Calculated properties

Q: What does r2SCAN+rVV10 give for NbTeBr3 [P2/c]?
A: The net magnetic moment is 0.00 μB per formula unit.

Task: estimate the r2SCAN result for K2PdBi2 [Cmmm].
Answer: magnetic moment 0.00 μB/formula unit

Q: What does r2SCAN+U give for Na15Co7O(CO3)14 [P-1] (remark: the magnetic order is undecided)?
A: The total spin moment per formula unit is 1.00 μB.

Q: What does r2SCAN give for K2PtGe [P-3m1]?
A: The total magnetic moment is 0.00 μB/formula unit.

Task: estimate the r2SCAN result for KScCl3 [Pnma] (remark: the magnetic order is undecided).
Answer: total spin moment per formula unit 1.0 μB

Q: What does r2SCAN give for ScV2O4 [I41/amd]?
A: The total magnetic moment per formula unit is 0.00 μB.

Task: estimate the r2SCAN result for Ba2LaAuO4(O2) [Pmc21].
Answer: magnetic moment 0.00 μB per formula unit

Task: estimate the r2SCAN+U result for Mg3Ni3Fe2O9 [P31m].
Answer: magnetic moment 4.00 μB/formula unit

Q: What does HSE06 give for AgAlSi2O6 [C2/c]?
A: The total spin moment per formula unit is 0.00 μB.

Q: What does r2SCAN give for Ca3CSe [P-3m1] (remark: the magnetic order is undecided)?
A: The magnetic moment per formula unit is 0.14 μB.

Q: What does PBE give for CrAlHfN3 [I4mm] (remark: another spin order may be lower)?
A: The total magnetic moment per formula unit is 2.39 μB.

Task: estimate the WC result for AgMnSnSe4 [Imma].
Answer: total spin moment 2.53 μB per formula unit

Q: What does r2SCAN give for TiMnIrRu [P42/mmc] (remark: another spin order may be lower)?
A: The total spin moment is 4.04 μB/formula unit.

Q: What does r2SCAN give for HfNi4P2 [P42/mnm]?
A: The magnetic moment is 0.00 μB/formula unit.

Q: What does r2SCAN give for LiCoMnO4 [Imma]?
A: The net magnetic moment is 0.00 μB/formula unit.

Task: estimate the r2SCAN result for Mn3RhP2 [Pmc21].
Answer: total magnetic moment per formula unit 4.35 Bohr magnetons

Task: estimate the HSE06 result for Sr2Cu2CoO2S2 [I4/mmm] (remark: other calculations of this phase find no net moment).
Answer: magnetic moment 2.68 μB per formula unit

Task: estimate the r2SCAN result for Y2P [Pnma].
Answer: total magnetic moment per formula unit 0.00 μB

Q: What does r2SCAN give for SrV3Si2 [P2/m]?
A: The total spin moment is 0.00 μB per formula unit.

Task: estimate the r2SCAN result for In2CrTeO8 [Cmmm] (remark: other calculations of this phase find no net moment).
Answer: total magnetic moment per formula unit 2.00 Bohr magnetons

Task: estimate the HSE06 result for LiYS2 [R-3m].
Answer: total magnetic moment per formula unit 0.00 Bohr magnetons

Task: estimate the SCAN+rVV10 result for FeCu3 [Cmcm].
Answer: total magnetic moment 0.00 μB/formula unit

Task: estimate the r2SCAN+U result for Y2AgNiO5 [C2/m].
Answer: magnetic moment 0.00 μB/formula unit

Q: What does r2SCAN give for Ni7Pd5 [C2/m]?
A: The net magnetic moment is 7.4 μB per formula unit.